With r2SCAN+rVV10, we obtain for Rb2PrCl5 (#62) an average atomic basin volume of rubidium from Bader analysis of 26.4 Å^3, an average atomic basin volume of praseodymium from Bader analysis of 19.2 Å^3 and an average atomic basin volume of chlorine from Bader analysis of 32.5 Å^3.
With r2SCAN shifted to the HSE06 gap, we obtain for CaCuHg2F8 (P-1) a refractive index in the long-wavelength limit of 1.62, an optical permittivity ε_opt of 2.62, a refractive index at a wavelength of 589 nm of 1.63, a Δn(λ → ∞) of 0.047, a Δn at 589 nm of 0.052 and an Abbe value of 50.
Calculations on CdSe (0001)A [P63mc]/PbSe (111) [Fm-3m] with r2SCAN+rVV10 yield a work of separation (WoS) of 0.587 J/m^2, a shortest film–substrate distance of 2.69 Å and an interface dipole barrier of 0.532 eV.
With r2SCAN, we obtain for NbFeRuGa (#216) (remark: may be too low, without LO-TO splitting) a maximum phonon wavenumber of 280 cm^-1.
With r2SCAN, we obtain for Y4PdZn3 (#123) a 450 nm reflectance of 43 %, a 550 nm reflectance of 46 %, a 633 nm reflectance of 51 % and a 650 nm reflectance of 52 %.
Calculations on VPd7 (#139) with r2SCAN + SOC yield a V orbital magnetic moment (spin quantization axis along c) of 0.000 μB.
Calculations on Ca5Bi3O (I4/mcm) with r2SCAN+rVV10 yield a real part ε_1 of the complex permittivity for 633 nm light of 8.9 and a dielectric loss factor ε″ at 633 nm wavelength of 6.0.
With r2SCAN, we obtain for CaLa2Mg5 (#139) a net magnetization of 0.05 μ_B/atom.
With PBEsol, we obtain for LaRu2In2B (#123) a (ρλ)_ab of 32.18 10⁻¹⁶ Ω m², a (ρλ)_c of 25.68 10⁻¹⁶ Ω m², a Hill-averaged Poisson ratio of 0.238, a longitudinal sound speed in the polycrystalline material of 5.345 km/s, a speed of sound (shear waves, polycrystal) of 3.133 km/s and a Debye characteristic temperature from elastic data of 392.7 K.
With r2SCAN shifted to the HSE06 gap, we obtain for CuIn2F8 (#12) a direct absorption onset at α = 1 μm⁻¹ of 4.75 eV, a computed absorption onset energy minus bandgap of 0.27 eV, a direct absorption onset at α = 10 μm⁻¹ of 4.84 eV, an optical absorption coefficient for vertical transitions at a wavelength of 589 nm of 0.00 per μm and an ideal solar conversion efficiency of a 0.5 micron thick PV cell without phonon-assisted absorption of 0.0 %.
Calculations on a sulfur-site vacancy in InPS4 (#82) (in the growth regime where the defect forms most readily) with r2SCAN with HSE06 band edges (remark: further charges may be stable) yield a formation energy in the +2 charge state with the Fermi level at the valence band maximum of -0.26 eV, a formation energy in the +1 charge state with the Fermi level at the valence band maximum of 0.70 eV, a formation energy in the 0 charge state with the Fermi level at the valence band maximum of 1.48 eV, a formation energy in the -1 charge state with the Fermi level at the valence band maximum of 3.86 eV and a formation energy in the -2 charge state with the Fermi level at the valence band maximum of 6.43 eV.
With r2SCAN+rVV10, we obtain for AsO2 (P-1) (remark: without LO-TO splitting) a highest Γ-point phonon frequency of 857 cm^-1.
With r2SCAN, we obtain for ScMn6Sn6 (#191) an electric field gradient V_zz at Sc of -0.45 ×10²¹ V/m², an EFG asymmetry parameter η at the Sc site of 0.53, an absolute value of the nuclear quadrupole coupling constant of scandium of 2.39 MHz, a max. NQR freq. (Sc) of 0.496 MHz, an electric field gradient V_zz at Mn of -4.35 ×10²¹ V/m² and an EFG asymmetry parameter η at the Mn site of 0.59.
Calculations on Sr3LaCo4O12 (#6) with r2SCAN+U yield a largest spin magnetic moment in an atom-centered sphere of 0.98 μB.
With r2SCAN+rVV10 with HSE06 band edges, we obtain for sulfur-site bromine in orthorhombic PdS2 (in the growth regime where the defect forms most readily) a formation energy in the -1 charge state with the Fermi level at the valence band maximum of 2.56 eV.
With r2SCAN+rVV10, we obtain for a-Te-Ge-Ga (13 at.% Ge and 7 at.% Ga, balance Te) (remark: a learned potential made the glass) a mass density of 5.504 g/cc, a Young's modulus of elasticity of 21.257 GPa, an average coordination number Z of 2.618, an average bond distance of 2.717 Å and an E_form of 0.012 eV per atom.
Calculations on Sc2TiSnC (#123) with r2SCAN yield an absolute value of the nuclear quadrupole coupling constant of titanium of 77.6 MHz, a max. NQR freq. (Ti) of 16.6 MHz, an electric field gradient V_zz at Sn of -4.16 ×10²¹ V/m², an EFG asymmetry parameter η at the Sn site of 0.00, an electric field gradient V_zz at C of -0.88 ×10²¹ V/m² and an EFG asymmetry parameter η at the C site of 0.00.
With r2SCAN, we obtain for Ba3Ir4Ga4 (#217) a volume-specific absorption cross-section σ_abs/V of a small sphere in H₂O (400–700 nm) of 19 μm²/μm³ and a volume-specific absorption cross-section σ_abs/V of a small sphere in H₂O (700–1350 nm) of 7.9 μm²/μm³.
With r2SCAN+rVV10, we obtain for Rb5TlSe4 (#59) a formation enthalpy of -1.07 eV per atom.
With r2SCAN, we obtain for V12PtSi3 (#47) a number of electrons in occupied 3d states per V atom of 4.0, an occupied V 3d band center relative to the Fermi level of -1.64 eV, a number of electrons in occupied 5d states per Pt atom of 8.7, an occupied Pt 5d band center relative to the Fermi level of -5.08 eV, a number of electrons in occupied 3p states per Si atom of 3.2 and an occupied Si 3p band center relative to the Fermi level of -3.62 eV.
With r2SCAN+rVV10, we obtain for Ta3Nb2Re (#65) (remark: 65% if the elements aren't told apart) an area fraction of the dominant facet family in the Wulff shape of 40 %.
With a learned potential, Reuss's bound at 300 K, on a structure that the potential relaxed and DFT didn't, we obtain for Mg3NbNi8Ga3Ge (#221) a Reuss bulk modulus at 300 K from a machine-learning interatomic potential of 132.5 GPa.
With r2SCAN+rVV10 shifted to the HSE06 gap, we obtain for FrPdH (#63) a RI at 589 nm (along a) of 2.59, a refractive index n_b at 589 nm of 2.59 and a refractive index at 589 nm for light polarized along c of 3.21.
With r2SCAN, we obtain for YZrRu2 (P4/mmm) an electric field gradient V_zz at Y of 2.74 ×10²¹ V/m², an EFG asymmetry parameter η at the Y site of 0.00, an electric field gradient V_zz at Zr of -2.33 ×10²¹ V/m², an EFG asymmetry parameter η at the Zr site of 0.00, an absolute value of the nuclear quadrupole coupling constant of zirconium of 9.93 MHz and a max. NQR freq. (Zr) of 2.98 MHz.